Calculated properties

CuIn2 [R-3m] was studied in r²SCAN, where its unit cell volume (hexagonal axes) equals 190.6 Å³ and its number of atoms in the cell equals 9.

Within r²SCAN, Th2SiS [I4_1/amd, No. 141] is found to have a unit cell volume of 411.4 Å³ and a number of atoms in the cell of 16.

Within r²SCAN, TiMn3Co4 [Im-3m] is found to have a unit cell volume of 191.7 Å³ and a number of formula units Z of 2.

Within r²SCAN, La3Ir2 [R-3] is found to have a unit cell volume (hexagonal axes, Z = 9) of 1205 Å³.

Within HSE, Ba2ZnO2Te [P4/mmm, No. 123] is found to have a unit cell volume of 132.7 Å³ and a number of formula units Z of 1.

Sr8Fe3N8 [C2/m, No. 12] was studied in GGA-PBE, where its unit cell volume (Z = 2) equals 722.8 Å³.

Within GGA-PBEsol, ZnSiN2 [P3m1, No. 156] is found to have a unit cell volume of 41.70 Å³ and a number of atoms in the cell of 4.

Within HSE, Ta2RhNiCu2Al2 [P-4m2, No. 115] is found to have a unit cell volume of 111.7 Å³ and a number of formula units Z of 1.

Within PET-OMat-S (machine-learned potential), Th3Ge2 [P4/mbm] is found to have a unit cell volume of 266.9 Å³ and a number of atoms in the cell of 10.

Cd4HgSe5 [I-4m2, No. 119] was studied in r²SCAN, where its unit cell volume equals 581.4 Å³ and its number of atoms in the cell equals 20.

Within GGA-PBE, Os6Al2C [P4/mmm] is found to have a unit cell volume of 123.6 Å³ and a number of formula units Z of 1.

YC [Cmcm, No. 63] was studied in r²SCAN, where its unit cell volume equals 129.3 Å³, its number of atoms in the cell equals 8 and its volume per atom equals 16.16 Å³.

Within LDA, YGa2AlN4 [Pm] is found to have a unit cell volume (Z = 1) of 98.46 Å³.

rock salt CaS was studied in PBE+D3, where its unit cell volume (8 atoms) equals 182.0 Å³.

Within r²SCAN, LiPdH [P4/mmm, No. 123] is found to have a unit cell volume of 29.97 Å³ and a number of atoms in the cell of 3.

Cs2K2LiInSn3 [P1] was studied in r²SCAN, where its unit cell volume equals 380.0 Å³ and its number of formula units Z equals 1.

Within PET-OMat-S (machine-learned potential), Cu5NiCo2 [I4/mmm, No. 139] is found to have a unit cell volume (Z = 2) of 183.8 Å³.

HfSnO4 [I4_1md, No. 109] was studied in r²SCAN, where its unit cell volume equals 295.4 Å³ and its number of formula units Z equals 4.

CdIn2S4 [Fd-3m, No. 227] was studied in GGA-PBEsol, where its unit cell volume equals 1280 Å³ and its number of formula units Z equals 8.

Within r²SCAN, Ca3ZnF8 [Pm-3m, No. 221] is found to have a unit cell volume (Z = 1) of 151.2 Å³.

AgAl [R-3m, No. 166] was studied in RPBE, where its unit cell volume (hexagonal axes) equals 104.7 Å³ and its number of atoms in the cell equals 6.

Within r2SCAN+rVV10, CaLa3C [R-3m, No. 166] is found to have a unit cell volume (hexagonal axes, Z = 6) of 965.4 Å³.

Na2CdGeSe3Te [Cm, No. 8] was studied in SOGGA, where its unit cell volume equals 436.1 Å³, its number of formula units Z equals 2 and its volume per atom equals 27.26 Å³.

Within r²SCAN, Ag2MoS4 [I-42m, No. 121] is found to have a unit cell volume (Z = 2) of 350.6 Å³ and a volume per atom of 25.04 Å³.

Within PET-OMat-S (machine-learned potential), NiGaSi2O6 [R3, No. 146] is found to have a unit cell volume (hexagonal axes) of 278.0 Å³ and a number of formula units Z of 3.

YRu3P4 [P-1] was studied in r2SCAN+rVV10, where its unit cell volume (Z = 10) equals 1223 Å³.

Within GGA-PBE, tetragonal LaOF [P4/nmm] is found to have a unit cell volume (Z = 2) of 98.18 Å³.

Within r²SCAN, Mn4FeGa [Cmmm] is found to have a unit cell volume of 163.3 Å³ and a number of atoms in the cell of 12.

Ta2Si [I4/mcm] was studied in GGA-PBEsol, where its unit cell volume (Z = 4) equals 189.5 Å³.

Within r²SCAN, delafossite ScCuO2 [R-3m] is found to have a unit cell volume (hexagonal axes, 12 atoms) of 153.9 Å³ and a volume per atom of 12.83 Å³.

MgZrPdAl [F-43m, No. 216] was studied in rev-vdW-DF2, where its unit cell volume (Z = 4) equals 285.3 Å³.

TaCu5 [P4/mmm, No. 123] was studied in rMS-RPBEl, where its unit cell volume equals 75.39 Å³ and its number of atoms in the cell equals 6.